Simulation summary

According to r2SCAN meta-GGA, Hf4NbN5 (I4/m) has an absolute ratio of negative- to positive-Grüneisen mode contributions to thermal expansion at room temperature, calculated with r²SCAN of 0.00 % and an orientationally averaged coefficient of linear thermal expansion α_L at room temperature from fully quasiharmonic r²SCAN calculations of 7.1 ×10⁻⁶ K⁻¹.
According to r2SCAN meta-GGA, SrCa3O4 (Pm-3m) has an absolute ratio of negative- to positive-Grüneisen mode contributions to thermal expansion at room temperature, calculated with r²SCAN of 0.00 % and an orientationally averaged coefficient of linear thermal expansion α_L at room temperature from fully quasiharmonic r²SCAN calculations of 14.0 ×10⁻⁶ K⁻¹.